First-principles data

Q: What does r2SCAN+rVV10 give for KCuScCl6 [C2]?
A: The electron mass (at 7° from [101]) is 6.2 m_e, the electron mass (along b) is 7.7 m_e and the electron mass (at 7° from [10−1]) is 19 m_e.

Task: estimate the r2SCAN result for PbAl2(SeO3)4 [P1].
Answer: electron mass (at 27° from [110]) 0.83 m_e, electron mass (at 12° from [1−11]) 1.3 m_e and electron mass (at 16° from [011]) 6.4 m_e

Q: What does r2SCAN give for RbP3O8 [P-3]?
A: The electron mass (in the ab plane) is 0.64 m_e and the electron mass (along c) is 0.58 m_e.

Task: estimate the r2SCAN+rVV10 result for C10H6CuN4O4 [P2_1/c].
Answer: electron mass (at 12° from the normal to the bc plane) 49 m_e

Q: What does r2SCAN+rVV10 give for (C4H6O6)(C4H4N2) [P1]?
A: The electron mass (at 8° from a) is 4.1 m_e and the electron mass (along b) is 4.6 m_e.

Task: estimate the r2SCAN+U result for LiAgMoCl6 [P-31c].
Answer: electron mass (in the ab plane) 3.6 m_e and electron mass (along c) 2.5 m_e

Q: What does r2SCAN+rVV10 give for wurtzite CuI?
A: The electron mass (in the ab plane) is 0.20 m_e and the electron mass (along c) is 0.17 m_e.
Experimentally, CuI (F-43m) has an electron mass of 0.33 m_e.

Task: estimate the r2SCAN result for RhP3O9 [Cc].
Answer: electron mass (at 4° from the normal to the bc plane) 5.7 m_e, electron mass (along b) 8.5 m_e and electron mass (at 4° from c) 16 m_e

Task: estimate the r2SCAN result for SrB2O4 [Cccm].
Answer: electron mass (along a) 0.50 m_e, electron mass (along b) 1.6 m_e and electron mass (along c) 2.1 m_e

Q: What does r2SCAN+rVV10 give for IrSbS4 [C2/m]?
A: The electron mass (along b) is 0.38 m_e, the electron mass (at 4° from the normal to the ab plane) is 0.58 m_e and the electron mass (at 4° from a) is 1.5 m_e.

Task: estimate the r2SCAN+rVV10 result for KTlS4 [P1].
Answer: electron mass (at 17° from a) 0.21 m_e, electron mass (at 15° from the normal to the ac plane) 0.29 m_e and electron mass (at 17° from [10−1]) 0.43 m_e

Task: estimate the r2SCAN+U+rVV10 result for TlFeCl5 [P-1].
Answer: electron mass (at 16° from [011]) 1.8 m_e, electron mass (at 26° from the normal to the bc plane) 3.3 m_e and electron mass (at 24° from [110]) 13 m_e